EAM (force field) run on tetragonal AuCu2 in I4/mmm, tetragonal finished: unit-cell volume = 80.70 Å³, number of atoms in the cell = 6, volume per atom = 13.45 Å³
optPBE-vdW run on K2NiF4-type Ca2SiO4 in I4/mmm finished: unit-cell volume (14 atoms) = 152.9 Å³
r²SCAN run on orthorhombic Ba2BiTaO6 in Amm2, orthorhombic finished: unit-cell volume = 338.1 Å³, number of formula units Z = 2, volume per atom = 16.90 Å³
r2SCAN+rVV10 run on InSn2Sb in Pmmn finished: unit-cell volume (Z = 2) = 279.8 Å³, volume per atom = 34.97 Å³
HSE06 run on orthorhombic Mg4SeTe3 in Pmn21, orthorhombic finished: unit-cell volume = 508.1 Å³, number of formula units Z = 2
PBEsol run on orthorhombic CaMn2O3 in Cmmm, orthorhombic finished: unit-cell volume = 139.8 Å³, number of atoms in the cell = 12
PET-OMAD-S (machine-learned potential) run on trigonal CaMgPd2Ga2 in P-3m1, trigonal finished: unit-cell volume = 112.3 Å³, number of formula units Z = 1
PET-OMat-S (machine-learned potential) run on tetragonal BaAu2P4 in I4/mmm, tetragonal finished: unit-cell volume = 312.4 Å³, number of atoms in the cell = 14
SOGGA run on trigonal Sc2S2Te in P-3m1, trigonal finished: unit-cell volume (5 atoms) = 109.4 Å³
PBEsol run on rhombohedral LaPaO4 in R-3m, rhombohedral finished: unit-cell volume (hexagonal axes) = 248.8 Å³, number of atoms in the cell = 18
r²SCAN run on monoclinic WNbAs2P2 in Cm, monoclinic finished: unit-cell volume (Z = 2) = 198.0 Å³
HSE06 run on Ba2Au3Pb in Pmm2 finished: unit-cell volume = 181.4 Å³, number of formula units Z = 1
r²SCAN run on cubic RuPdAs in F-43m, cubic finished: unit-cell volume (Z = 4) = 189.7 Å³
r2SCAN+SOC run on trigonal Rh2Ga2Sn in P-3m1, trigonal finished: unit-cell volume (Z = 1) = 84.58 Å³, volume per atom = 16.92 Å³
r2SCAN+rVV10 run on Zr5In3Si in P63/mcm finished: unit-cell volume (18 atoms) = 383.9 Å³
PBE run on rammelsbergite (NiAs2) in Pnnm, orthorhombic finished: unit-cell volume (Z = 2) = 101.1 Å³, volume per atom = 16.85 Å³